First-principles data

DFT-r2SCAN run on Mg4CuAu2 in R-3m finished: 3d-projected local density of states at the Fermi level per eV per copper atom = 0.057, 5d-projected local density of states at the Fermi level per eV per gold atom = 0.032
DFT-r2SCAN run on ScMgZnSn in Pmmm finished: 3d-projected local density of states at the Fermi level per eV per scandium atom = 0.73, 3d-projected local density of states at the Fermi level per eV per zinc atom = 0.006, 5s-projected local density of states at the Fermi level per eV per tin atom = 0.009, 5p-projected local density of states at the Fermi level per eV per tin atom = 0.14
r2SCAN+rVV10 run on Tl9InTe6 in I4/m finished: 6s-projected local density of states at the Fermi level per eV per thallium atom = 0.003, 6p-projected local density of states at the Fermi level per eV per thallium atom = 0.008, 5s-projected local density of states at the Fermi level per eV per indium atom = 0.052, 5p-projected local density of states at the Fermi level per eV per indium atom = 0.002, 5s-projected local density of states at the Fermi level per eV per tellurium atom = 0.001, 5p-projected local density of states at the Fermi level per eV per tellurium atom = 0.015
r2SCAN+rVV10 run on Ag5Ge2Te7 in C2 finished: 4d-projected local density of states at the Fermi level per eV per silver atom = 0.19, 4s-projected local density of states at the Fermi level per eV per germanium atom = 0.012, 4p-projected local density of states at the Fermi level per eV per germanium atom = 0.039, 5s-projected local density of states at the Fermi level per eV per tellurium atom = 0.004, 5p-projected local density of states at the Fermi level per eV per tellurium atom = 0.62
DFT-r2SCAN run on Ca2Au7Ga in P-4m2 finished: 3d-projected local density of states at the Fermi level per eV per calcium atom = 0.23, 5d-projected local density of states at the Fermi level per eV per gold atom = 0.063, 4s-projected local density of states at the Fermi level per eV per gallium atom = 0.087, 4p-projected local density of states at the Fermi level per eV per gallium atom = 0.49
DFT-r2SCAN run on MgIr2Sn in Fm-3m finished: 5d-projected local density of states at the Fermi level per eV per iridium atom = 0.62, 5s-projected local density of states at the Fermi level per eV per tin atom = 0.018, 5p-projected local density of states at the Fermi level per eV per tin atom = 0.20
DFT-r2SCAN run on La5IrGa2 in Pbam finished: 5d-projected local density of states at the Fermi level per eV per lanthanum atom = 0.89, 4f-projected local density of states at the Fermi level per eV per lanthanum atom = 0.097, 5d-projected local density of states at the Fermi level per eV per iridium atom = 0.17, 4s-projected local density of states at the Fermi level per eV per gallium atom = 0.014, 4p-projected local density of states at the Fermi level per eV per gallium atom = 0.60
DFT-r2SCAN run on Y3Pd2PtIn3 in P-62m finished: 4d-projected local density of states at the Fermi level per eV per yttrium atom = 1.21, 4d-projected local density of states at the Fermi level per eV per palladium atom = 0.19, 5d-projected local density of states at the Fermi level per eV per platinum atom = 0.34, 5s-projected local density of states at the Fermi level per eV per indium atom = 0.024, 5p-projected local density of states at the Fermi level per eV per indium atom = 0.95
DFT-r2SCAN run on V5GeB2 in I4/mcm finished: 3d-projected local density of states at the Fermi level per eV per vanadium atom = 0.64, 4s-projected local density of states at the Fermi level per eV per germanium atom = 0.010, 4p-projected local density of states at the Fermi level per eV per germanium atom = 0.032, 2p-projected local density of states at the Fermi level per eV per boron atom = 0.054
DFT-r2SCAN run on Ca2Ag6Sn in C2/m finished: 3d-projected local density of states at the Fermi level per eV per calcium atom = 0.35, 4d-projected local density of states at the Fermi level per eV per silver atom = 0.031, 5s-projected local density of states at the Fermi level per eV per tin atom = 0.036, 5p-projected local density of states at the Fermi level per eV per tin atom = 0.35
DFT-r2SCAN run on Ca2Ir4PtB4 in Fmmm finished: 3d-projected local density of states at the Fermi level per eV per calcium atom = 0.073, 5d-projected local density of states at the Fermi level per eV per iridium atom = 0.079, 5d-projected local density of states at the Fermi level per eV per platinum atom = 0.11, 2p-projected local density of states at the Fermi level per eV per boron atom = 0.059
DFT-r2SCAN run on Hf3TiAs2P2 in P3m1 finished: 5d-projected local density of states at the Fermi level per eV per hafnium atom = 0.41, 3d-projected local density of states at the Fermi level per eV per titanium atom = 0.71, 4s-projected local density of states at the Fermi level per eV per arsenic atom = 0.005, 4p-projected local density of states at the Fermi level per eV per arsenic atom = 0.042, 3p-projected local density of states at the Fermi level per eV per phosphorus atom = 0.029
DFT-r2SCAN run on YCuSn in Pnma finished: 4d-projected local density of states at the Fermi level per eV per yttrium atom = 0.60, 3d-projected local density of states at the Fermi level per eV per copper atom = 0.067, 5s-projected local density of states at the Fermi level per eV per tin atom = 0.007, 5p-projected local density of states at the Fermi level per eV per tin atom = 0.14
DFT-r2SCAN run on Ca4PdAu in P4/mmm finished: 3d-projected local density of states at the Fermi level per eV per calcium atom = 0.29, 4d-projected local density of states at the Fermi level per eV per palladium atom = 0.043, 5d-projected local density of states at the Fermi level per eV per gold atom = 0.021
DFT-r2SCAN run on Li4MgPt2In in P-4m2 finished: 5d-projected local density of states at the Fermi level per eV per platinum atom = 0.19, 5s-projected local density of states at the Fermi level per eV per indium atom = 0.083, 5p-projected local density of states at the Fermi level per eV per indium atom = 0.75
DFT-r2SCAN run on cubic TiS2 in Fd-3m finished: 3d-projected local density of states at the Fermi level per eV per titanium atom = 0.037, 3p-projected local density of states at the Fermi level per eV per sulfur atom = 0.019
DFT-r2SCAN run on TiPd8Sn2 in C2/m finished: 3d-projected local density of states at the Fermi level per eV per titanium atom = 1.08, 4d-projected local density of states at the Fermi level per eV per palladium atom = 0.24, 5s-projected local density of states at the Fermi level per eV per tin atom = 0.11, 5p-projected local density of states at the Fermi level per eV per tin atom = 0.44
DFT-r2SCAN run on LaAg2Zn5 in Immm finished: 5d-projected local density of states at the Fermi level per eV per lanthanum atom = 1.15, 4f-projected local density of states at the Fermi level per eV per lanthanum atom = 0.13, 4d-projected local density of states at the Fermi level per eV per silver atom = 0.047, 3d-projected local density of states at the Fermi level per eV per zinc atom = 0.007
DFT-r2SCAN run on Ca2MnPt3 in R-3m finished: 3d-projected local density of states at the Fermi level per eV per calcium atom = 0.26, 3d-projected local density of states at the Fermi level per eV per manganese atom = 0.40, 5d-projected local density of states at the Fermi level per eV per platinum atom = 0.20
DFT-r2SCAN run on Ta5Nb4In2 in C2/m finished: 5d-projected local density of states at the Fermi level per eV per tantalum atom = 0.90, 4d-projected local density of states at the Fermi level per eV per niobium atom = 1.03, 5s-projected local density of states at the Fermi level per eV per indium atom = 0.044, 5p-projected local density of states at the Fermi level per eV per indium atom = 0.35
DFT-r2SCAN run on Mg3Pd5Ag in P63/mcm finished: 4d-projected local density of states at the Fermi level per eV per palladium atom = 0.21, 4d-projected local density of states at the Fermi level per eV per silver atom = 0.038
DFT-r2SCAN run on Pd2InGa in P4/mmm finished: 4d-projected local density of states at the Fermi level per eV per palladium atom = 0.23, 5s-projected local density of states at the Fermi level per eV per indium atom = 0.15, 5p-projected local density of states at the Fermi level per eV per indium atom = 0.30, 4s-projected local density of states at the Fermi level per eV per gallium atom = 0.14, 4p-projected local density of states at the Fermi level per eV per gallium atom = 0.27
DFT-r2SCAN run on AgGa3Al in Pmma finished: 4d-projected local density of states at the Fermi level per eV per silver atom = 0.051, 4s-projected local density of states at the Fermi level per eV per gallium atom = 0.085, 4p-projected local density of states at the Fermi level per eV per gallium atom = 0.28, 3p-projected local density of states at the Fermi level per eV per aluminum atom = 0.18
DFT-r2SCAN run on La3CoIn in Pm-3m finished: 5d-projected local density of states at the Fermi level per eV per lanthanum atom = 0.66, 4f-projected local density of states at the Fermi level per eV per lanthanum atom = 0.11, 3d-projected local density of states at the Fermi level per eV per cobalt atom = 0.28, 5s-projected local density of states at the Fermi level per eV per indium atom = 0.013, 5p-projected local density of states at the Fermi level per eV per indium atom = 1.13
DFT-r2SCAN run on Hf3RhPd2Ga3 in P-6 finished: 5d-projected local density of states at the Fermi level per eV per hafnium atom = 0.32, 4d-projected local density of states at the Fermi level per eV per rhodium atom = 0.20, 4d-projected local density of states at the Fermi level per eV per palladium atom = 0.096, 4s-projected local density of states at the Fermi level per eV per gallium atom = 0.014, 4p-projected local density of states at the Fermi level per eV per gallium atom = 0.13
DFT-r2SCAN run on LaScSi in P4/nmm finished: 5d-projected local density of states at the Fermi level per eV per lanthanum atom = 0.64, 4f-projected local density of states at the Fermi level per eV per lanthanum atom = 0.069, 3d-projected local density of states at the Fermi level per eV per scandium atom = 0.82, 3p-projected local density of states at the Fermi level per eV per silicon atom = 0.092
DFT-r2SCAN run on RhPtGa3 in Immm finished: 4d-projected local density of states at the Fermi level per eV per rhodium atom = 0.33, 5d-projected local density of states at the Fermi level per eV per platinum atom = 0.16, 4s-projected local density of states at the Fermi level per eV per gallium atom = 0.060, 4p-projected local density of states at the Fermi level per eV per gallium atom = 0.24
r2SCAN+rVV10 run on Eu3GaP3 in Cmce finished: 5d-projected local density of states at the Fermi level per eV per europium atom = 0.14, 4f-projected local density of states at the Fermi level per eV per europium atom = 0.67, 4s-projected local density of states at the Fermi level per eV per gallium atom = 0.020, 4p-projected local density of states at the Fermi level per eV per gallium atom = 0.023, 3p-projected local density of states at the Fermi level per eV per phosphorus atom = 0.094
DFT-r2SCAN run on MnPd7Ge2 in I4/mmm finished: 3d-projected local density of states at the Fermi level per eV per manganese atom = 0.18, 4d-projected local density of states at the Fermi level per eV per palladium atom = 0.19, 4s-projected local density of states at the Fermi level per eV per germanium atom = 0.073, 4p-projected local density of states at the Fermi level per eV per germanium atom = 0.37
DFT-r2SCAN run on La2IrZn3Ge4 in P-4m2 finished: 5d-projected local density of states at the Fermi level per eV per lanthanum atom = 0.65, 4f-projected local density of states at the Fermi level per eV per lanthanum atom = 0.13, 5d-projected local density of states at the Fermi level per eV per iridium atom = 0.82, 3d-projected local density of states at the Fermi level per eV per zinc atom = 0.016, 4s-projected local density of states at the Fermi level per eV per germanium atom = 0.048, 4p-projected local density of states at the Fermi level per eV per germanium atom = 0.36
DFT-r2SCAN run on NpOs2Si2 in I4/mmm finished: 6d-projected local density of states at the Fermi level per eV per neptunium atom = 0.32, 5f-projected local density of states at the Fermi level per eV per neptunium atom = 0.49, 5d-projected local density of states at the Fermi level per eV per osmium atom = 0.52, 3p-projected local density of states at the Fermi level per eV per silicon atom = 0.13
DFT-r2SCAN run on Zr4CN in I4_1md finished: 4d-projected local density of states at the Fermi level per eV per zirconium atom = 0.77, 2p-projected local density of states at the Fermi level per eV per carbon atom = 0.13, 2p-projected local density of states at the Fermi level per eV per nitrogen atom = 0.076